r2SCAN meta-GGA gives amorphous Ti30Mg28Zr23N19 (remark: a learned potential made the glass; some cells are partly ordered) a specific heat capacity in the harmonic approximation at 500 K of 0.527 J/(g K) and a specific heat capacity in the harmonic approximation at 600 K of 0.536 J/(g K). r2SCAN meta-GGA gives amorphous Zr51Y49 (remark: a learned potential made the glass; some cells are partly ordered) a specific heat capacity in the harmonic approximation at 500 K of 0.274 J/(g K) and a specific heat capacity in the harmonic approximation at 600 K of 0.275 J/(g K). r²SCAN+rVV10 gives amorphous Si0.71La0.21B0.08O0.459N0.931 (remark: a learned potential made the glass) a specific heat capacity in the harmonic approximation at 500 K of 0.676 J/(g K) and a specific heat capacity in the harmonic approximation at 600 K of 0.719 J/(g K). r²SCAN+rVV10 gives amorphous 57.1SiO2–28.6BaO–14.3P2O5 (mol%) (remark: a learned potential made the glass) a specific heat capacity in the harmonic approximation at 100 K of 0.234 J/(g K), a specific heat capacity in the harmonic approximation at 150 K of 0.332 J/(g K), a specific heat capacity in the harmonic approximation at 200 K of 0.411 J/(g K), a specific heat capacity in the harmonic approximation at 250 K of 0.476 J/(g K), a specific heat capacity in the harmonic approximation at 300 K of 0.531 J/(g K) and a specific heat capacity in the harmonic approximation at 400 K of 0.614 J/(g K).